Computed values

compound & space group & method & unit-cell volume [Å³] & number of formula units Z \\
\hline
Fe2Ga2SiO8 & C2/m & PBE+U & 290.2 & 2 \\